Calculated properties

r²SCAN+rVV10, without spin-orbit coupling, at 300 K predicts that LiLa(CN2)2 (space group P21/m, No. 11) has a DOS effective mass of electrons mde of 3.62 mₑ and a density of states effective mass of holes mdh of 1.15 mₑ.